Simulation summary

formula; space group; method; result
cubic AgPoF₆; Fm-3m, No. 225; DFT-r2SCAN; "interband imaginary permittivity ε″ at 3 eV 0.03; interband imaginary permittivity ε″ at 5 eV 0.62"
orthorhombic Ni₂Ca₃Ge₈; Cmmm, No. 65; DFT-r2SCAN; "interband imaginary permittivity ε″ at 3 eV 14; interband imaginary permittivity ε″ at 5 eV 8.2"
orthorhombic Ru₆Zr₅Sc; Cmmm, No. 65; DFT-r2SCAN; "interband imaginary permittivity ε″ at 3 eV 20; interband imaginary permittivity ε″ at 5 eV 14"
Te3Se; Im-3m; r2SCAN+rVV10; "interband imaginary permittivity ε″ at 3 eV 0.68; interband imaginary permittivity ε″ at 5 eV 0.18"
SrPd9Pt3; C2/m; DFT-r2SCAN; "interband imaginary permittivity ε″ at 0.5 eV 132; interband imaginary permittivity ε″ at 0.75 eV 74; interband imaginary permittivity ε″ at 1 eV 50; interband imaginary permittivity ε″ at 1.25 eV 35; interband imaginary permittivity ε″ at 1.5 eV 28; interband imaginary permittivity ε″ at 2 eV 18"
monoclinic NiGeAs₄; P2₁/c, No. 14; DFT-r2SCAN; "interband imaginary permittivity ε″ at 0.5 eV 34; interband imaginary permittivity ε″ at 0.75 eV 46; interband imaginary permittivity ε″ at 1 eV 40; interband imaginary permittivity ε″ at 1.25 eV 36; interband imaginary permittivity ε″ at 1.5 eV 35; interband imaginary permittivity ε″ at 2 eV 31"
rhombohedral Ga₁₂RhMg₆; R-3, No. 148; DFT-r2SCAN; "interband imaginary permittivity ε″ at 3 eV 14; interband imaginary permittivity ε″ at 5 eV 3.6"
Ca6Ga5; Immm; DFT-r2SCAN; "interband imaginary permittivity ε″ at 3 eV 8.5; interband imaginary permittivity ε″ at 5 eV 4.2"
tetragonal AgPd₄La₂As₃; P-4m2, No. 115; DFT-r2SCAN; "interband imaginary permittivity ε″ at 3 eV 12; interband imaginary permittivity ε″ at 5 eV 7.8"
hexagonal PbAgPr; P6₃mc, No. 186; DFT-r2SCAN; "interband imaginary permittivity ε″ at 0.5 eV 4.3; interband imaginary permittivity ε″ at 0.75 eV 17; interband imaginary permittivity ε″ at 1 eV 23; interband imaginary permittivity ε″ at 1.25 eV 19; interband imaginary permittivity ε″ at 1.5 eV 23; interband imaginary permittivity ε″ at 2 eV 26"
tetragonal Al₂ZnMg; I4/mmm, No. 139; DFT-r2SCAN; "interband imaginary permittivity ε″ at 0.5 eV 67; interband imaginary permittivity ε″ at 0.75 eV 67; interband imaginary permittivity ε″ at 1 eV 40; interband imaginary permittivity ε″ at 1.25 eV 36; interband imaginary permittivity ε″ at 1.5 eV 27; interband imaginary permittivity ε″ at 2 eV 39"
monoclinic Au₄Ag; C2/m, No. 12; DFT-r2SCAN; "interband imaginary permittivity ε″ at 0.5 eV 67; interband imaginary permittivity ε″ at 0.75 eV 17; interband imaginary permittivity ε″ at 1 eV 6.3; interband imaginary permittivity ε″ at 1.25 eV 3.1; interband imaginary permittivity ε″ at 1.5 eV 1.8; interband imaginary permittivity ε″ at 2 eV 0.95"